Simulation summary

Ti5Co (Cmmm) by DFT-HSE06 -> cell volume per atom 15.6 Å³/atom